Simulation summary

1. Cr3MgO12Y4 in P-1, no. 2: r2SCAN+U shifted to the HSE06 gap calculated E_onset − E_g 0.13 eV, direct absorption onset at α = 10 μm⁻¹ 4.90 eV, absorption coefficient at 589 nm from direct transitions 5.5 per μm, ideal solar cell efficiency for a 0.5 μm thick absorber with direct absorption only 19.2 %
2. ScPd2Bi in Fm-3m: r2SCAN lightness in the CIE L*a*b* color space 75, a* 7, color parameter b* 11, CIE 1976 a,b chroma 13
3. Cs2NaAmF6 in Fm-3m: HSE06 calculated smallest direct gap 3.65 eV
4. F3N2PSr6 in C2/m, no. 12: r2SCAN distance to the convex hull 91 meV/atom, cohesive energy 4.29 eV per atom, density 4.09 g/cm3
5. O6TeTlU in Imma, no. 74: r2SCAN avg. Bader vol. (Tl) 35.5 Å³, avg. Bader vol. (U) 15.5 Å³, avg. Bader vol. (Te) 8.4 Å³, avg. Bader vol. (O) 15.8 Å³
6. Bi5CuS8 in C2, no. 5: r2SCAN stiffness coefficient c46 -4.7 GPa
7. C3H10Cd2N2Se2 in Cmc2_1, no. 36: r2SCAN+rVV10 stiffness coefficient c44 6.0 GPa, stiffness coefficient c55 4.8 GPa, stiffness coefficient c66 4.1 GPa
8. C3O9Y2 in I2_13, no. 199: r2SCAN mean on-site force constant Φ_ii of Y 211 N/m, mean on-site force constant Φ_ii of C 952 N/m, mean on-site force constant Φ_ii of O 422 N/m
9. Ag3Cr8Se16Zn in R3m, no. 160: r2SCAN net magnetization 0.78 μB per atom
10. C15H8ClN2O3Re in C2/m, no. 12: r2SCAN+rVV10 n(N 2p) per atom summed over filled states 3.6, N 2p-band center vs. VBM (occupied states) -5.43 eV, n(H 1s) per atom summed over filled states 0.7, H 1s-band center vs. VBM (occupied states) -6.15 eV, n(Re 5d) per atom summed over filled states 5.7, Re 5d-band center vs. VBM (occupied states) -2.27 eV
11. CMgZn in P4_2/mmc, no. 131: r2SCAN 50th-percentile optical transition energy 4.147 eV, configurational energy (F-43m ordering taken as zero) 79.68 meV/atom
12. As3ScSe4Te2 in Cm, no. 8, in the unit cell of ScSb3Se4Te2: HSE06+D3(BJ) calculated smallest direct gap 0.970 eV
13. HfCo2Ga3 in P6/mmm: r2SCAN absolute value of the nuclear quadrupole coupling constant of cobalt 30.5 MHz, highest Co NQR frequency 6.53 MHz, EFG tensor eigenvalue V_zz for Ga -9.85 ×10²¹ V/m², EFG asymmetry parameter η at the Ga site 0.62, absolute value of the nuclear quadrupole coupling constant of gallium 40.7 MHz, highest Ga NQR frequency 21.6 MHz
14. CoEu2O14S2Te2 in P-1, no. 2: r2SCAN electronic density of states N(E_F) with SO coupling 0.52 per eV per atom
15. CdMg2Se4Zn in I-42m, no. 121, N-for-Se substitution: r2SCAN+rVV10 with HSE06 band edges unpaired electron count at charge +1 0.00, unpaired electron count at charge 0 1, unpaired electron count at charge -1 0.00
16. BH2NO in P2_12_12_1, no. 19: r2SCAN bulk modulus 96 GPa
17. SrCuF4 in I41/a: r2SCAN shifted to the HSE06 gap direct absorption onset at α = 1 μm⁻¹ 5.36 eV, calculated E_onset − E_g 0.00 eV, direct absorption onset at α = 10 μm⁻¹ 5.42 eV, absorption coefficient at 589 nm from direct transitions 0.00 per μm, ideal solar cell efficiency for a 0.5 μm thick absorber with direct absorption only 0.0 %
18. Ni3S in C2/m, no. 12: r2SCAN bulk modulus 152 GPa
19. PtTa in P4/mmm, no. 123: PET-OMat-S (machine-learned potential) (remark: without LO-TO splitting) maximum zone-center phonon frequency (no LO-TO splitting) 160 cm^-1
20. Ga2STi6 in Fm-3m, no. 225: PBEsol V/N 16.3 Å³ per atom
21. AgCd2GaTe4 in I-4, no. 82: HSE06 calculated smallest direct gap 1.24 eV
22. Er2N7P3 in P-42_1m, no. 113: r2SCAN (remark: 4f levels left out) distance to the convex hull 0.0 meV/atom, density 6.54 g/cm3
23. TiP-type CMo: PBE+D3 enthalpy of formation 0.05 eV per atom [expt.: CMo (simple hexagonal, P-6m2): formation enthalpy = -8.4 kJ/mol (298 K)]
24. Au2Cs2K2O in C2/m, no. 12: r2SCAN ΔE(VB1–VB2) 0.02 eV
25. CGaMnMo in P6_3mc, no. 186: r2SCAN reflectance at 450 nm 48 %, reflectance at 550 nm 51 %, reflectance at 633 nm 52 %, reflectance at 650 nm 52 %
26. film of ZnSe(111)A on SrZn2P2(0001): r2SCAN+rVV10 ideal work of separation 0.916 J/m², minimum interfacial distance 2.52 Å, interface dipole Δ -0.151 eV
27. Mn3SnC in Pm-3m: PBEsol+DMFT long-time d-shell moment in the paramagnet (maximum over sites) 1.239 μ_B, largest instantaneous d-shell magnetic moment 2.255 μ_B
28. CuLaMg4 in P-62m, no. 189: r2SCAN avg. Bader vol. (La) 28.4 Å³, avg. Bader vol. (Mg) 17.5 Å³, avg. Bader vol. (Cu) 41.1 Å³
29. HfIr2Ru in P4/mmm, no. 123: r2SCAN avg. Im ε_inter for λ from 800 to 2500 nm 42
30. C16H11BrO2 in P-1, no. 2: r2SCAN+rVV10 density 1.73 g/cm3
31. Nb5SnTa2 in I4/mmm, no. 139: r2SCAN lightness in the CIE L*a*b* color space 79, a* 5, color parameter b* 5, CIE 1976 a,b chroma 7
32. GaRh6V in P4/mmm, no. 123: r2SCAN reflectance at 450 nm 73 %, reflectance at 550 nm 75 %, reflectance at 633 nm 74 %, reflectance at 650 nm 74 %